LiGd(CN$_{2}$)$_{2}$ (#11) | hybrid DFT (HSE06) | computed least direct gap: 4.38 eV
RbCaYCl$_{6}$ (#163) | r2SCAN + spin-orbit coupling | r2SCAN gap with the coupling: 5.93 eV
La2FeGeO6 (P-1) | r2SCAN+U | formation energy: -2.86 eV per atom
zinc-blende InSb (F-43m) | r2SCAN+rVV10 | specific heat at 300 K: 0.205 J/(g K)
Cr$_{3}$O(PO$_{4}$)$_{3}$ (#11) | r2SCAN+U | states at the Fermi level: 0.22 per eV per atom
titanous chloride (#2) | r2SCAN+U+rVV10 | electron mass within layers: 14 m_e | electron density of states mass: 11 m_e | effective density of conduction states at 300 K: 8.8e+20 per cm³ | distance to the next conduction band of its spin: 0.01 eV | hole mass: 10 m_e | hole mass within layers: 9.9 m_e
GaCr$_{3}$N$_{2}$ (#63) | DFT (r2SCAN) | bulk modulus: 175 GPa
Hf$_{2}$TiPd (#123) | DFT (r2SCAN) | unscreened plasma energy of free electrons: 3.18 eV | lowest plasmon: 12.69 eV | plasmonic quality −ε1/ε2 at 633 nm: 0.48 | sunlight absorbed by an opaque piece: 41 % | daylight through a 10 nm film: 28 % | width of hyperbolic range: 0.00 eV
Mn$_{2}$Co$_{4}$SiGe (#123), 1 + 1 superlattice | PBEsol+SOC | net magnetic moment: 1.25 μB per atom
BaAgTe$_{2}$ (#129) | r2SCAN+rVV10 | states at the Fermi level per eV per atom of its element (Ag 4d): 0.001 | states at the Fermi level per eV per atom of its element (Ba 5d): 0.065 | states at the Fermi level per eV per atom of its element (Te 5s): 0.008 | states at the Fermi level per eV per atom of its element (Te 5p): 0.19
YMn8Fe4 (Cm), (001) surface, ending in 2 Fe over Y and, on the other side, ending in 2 Mn over 2 Mn and 2 Fe | DFT (r2SCAN) | mean surface energy: 1.80 J/m² | mean tensile surface stress averaged over directions: 0.9 N/m
ordered Sn$_{0.25}$Ge$_{0.75}$ (#115), (100) slab, outermost layer a half-occupied layer of Ge, subsurface SnGe | DFT (r2SCAN) | surface energy: 1.04 J/m²